formula & symmetry & case & method & result \\
\hline
RuIrNi4Al2C & P4/mmm & [110] axis strained uniaxially by +3.6% & PBEsol+DMFT & electronic heat capacity coefficient 12.555 mJ/(mol K²) \\
NiRhTe & F-43m & - & PBEsol+DMFT & electronic heat capacity coefficient 10.494 mJ/(mol K²) \\
CuAg12Au5 & C2/m & - & DFT (r2SCAN) & ΔE_hull 24 meV atom⁻¹; cohesive energy per atom 3.12 eV/atom; N(EF) 0.23 per eV per atom; bare Sommerfeld coefficient 9.7 mJ/(mol K²); mass density 12.68 g/cc; SOC-corrected formation energy -0.036 eV/atom \\
Mn3Al10 & P63/mmc & - & DFT (r2SCAN) & vibrational entropy S_vib at T = 50 K 9 J/(mol K); vibrational entropy S_vib at T = 100 K 61 J/(mol K); vibrational entropy S_vib at T = 200 K 195 J/(mol K); vibrational entropy S_vib at T = 298 K 303 J/(mol K); vibrational entropy S_vib at T = 600 K 515 J/(mol K); vibrational entropy S_vib at T = 1000 K 676 J/(mol K) \\
Gd3YO6 & R-3 & - & DFT (r2SCAN) & vibrational entropy S_vib at T = 50 K 16 J/(mol K); vibrational entropy S_vib at T = 100 K 59 J/(mol K); vibrational entropy S_vib at T = 200 K 151 J/(mol K); vibrational entropy S_vib at T = 298 K 227 J/(mol K); vibrational entropy S_vib at T = 600 K 384 J/(mol K); vibrational entropy S_vib at T = 1000 K 507 J/(mol K) \\
TiAl5 & Cmmm & (010) surface, 12.5 Å film & PBEsol+DMFT & electronic heat capacity coefficient 8.076 mJ/(mol K²) \\
Mg2ZrPt & Cmcm & - & DFT (r2SCAN) & ΔE_hull 81 meV atom⁻¹; cohesive energy per atom 4.26 eV/atom; N(EF) 0.56 per eV per atom; bare Sommerfeld coefficient 5.28 mJ/(mol K²); mass density 7.00 g/cc; SOC-corrected formation energy -0.562 eV/atom \\
LaY4Ag5 & P4/mmm & - & DFT (r2SCAN) & ΔE_hull 3 meV atom⁻¹; cohesive energy per atom 3.79 eV/atom; N(EF) 0.62 per eV per atom; bare Sommerfeld coefficient 14.5 mJ/(mol K²); mass density 6.99 g/cc \\
LaIr2Ge2 & P4/nmm & - & DFT (r2SCAN) & ΔE_hull 0.0 meV atom⁻¹; cohesive energy per atom 6.06 eV/atom; N(EF) 0.52 per eV per atom; bare Sommerfeld coefficient 6.15 mJ/(mol K²); mass density 11.87 g/cc; SOC-corrected formation energy -0.859 eV/atom \\
Sr5YS6 & C2/m & - & r2SCAN+rVV10 & ΔE_hull 26 meV atom⁻¹; cohesive energy per atom 5.14 eV/atom; N(EF) 0.20 per eV per atom; bare Sommerfeld coefficient 5.6 mJ/(mol K²); mass density 3.86 g/cc \\
La3FeAu & C2/m & - & DFT (r2SCAN) & ΔE_hull 116 meV atom⁻¹; cohesive energy per atom 4.24 eV/atom; N(EF) 0.89 per eV per atom; bare Sommerfeld coefficient 10.45 mJ/(mol K²); mass density 7.70 g/cc; SOC-corrected formation energy -0.273 eV/atom \\
Ag3BO3 & R32 & - & DFT (r2SCAN) & ΔE_hull 58 meV atom⁻¹; cohesive energy per atom 4.30 eV/atom; N(EF) 0.14 per eV per atom; bare Sommerfeld coefficient 2.24 mJ/(mol K²); mass density 6.79 g/cc \\